compound; space group; method; pressure shift rate of the highest-frequency vibrational mode [cm-1/GPa]; Grüneisen parameter of the highest-frequency mode; lowest mode Grüneisen constant from 50 cm-1 upwards; K_0 [GPa]; experimental value
LaCo2Ge2; I4/mmm; r2SCAN; 3.9; 1.50; 1.3; 104; -
GaTeCl; Pnnm; r2SCAN+rVV10; -0.9; -0.05; -0.08; 20; -
CeMnGe; P4/nmm; r2SCAN; 4.2; 1.17; 0.6; 63; -
Ni2AuSn4; R-3m; r2SCAN; 4.8; 2.40; 1.7; 100; -
La3Sn7; Cmmm; r2SCAN; 3.9; 1.40; 0.3; 53; -
β-tellurium(IV) oxide; Pbca; r2SCAN+rVV10; 4.6; 0.18; -0.9; 29; bulk modulus = 51.3 GPa (orthorhombic)
D0a NbPt3; -; r2SCAN; 2.2; 3.11; 2.2; 270; -
CoV2S4; C2/m; r2SCAN; 2.8; 0.57; 0.57; 80; -
ordered W0.875Mo0.125; R-3m; r2SCAN; 1.6; 2.00; 0.9; 316; -
α-nickel(II) molybdate; -; r2SCAN+U; 5.0; 0.69; -0.5; 136; -
BeGeN2; Pna21; r2SCAN; 4.0; 1.00; 0.04; 208; -
perovskite lanthanum rhodium oxide; -; r2SCAN; 6.7; 2.11; -0.91; 191; -